First-principles data

Ta2WRu5B2 in P4/mbm, #127 / r2SCAN meta-GGA / calculated band gap: 0.00 eV
Al3.5Co0.5C3 in R-3m, #166, statistically disordered mixed crystal / HSE06 hybrid DFT / calculated band gap: 0.88 eV